Simulation summary

PbBi<sub>2</sub>O<sub>4</sub> [No. 139]
functional: r2SCAN+rVV10
conventional cell volume (Z = 2): 248.9 Å³
volume per atom: 17.78 Å³